Computed values

PbCd4S5 [I4/mmm] by DFT-PBEsol => unit-cell volume (20 atoms) 419.3 Å³
GaAlTeSe [Fmmm] by r2SCAN+D4 => cell volume V 855.4 Å³, number of atoms in the cell 32, volume per atom 26.73 Å³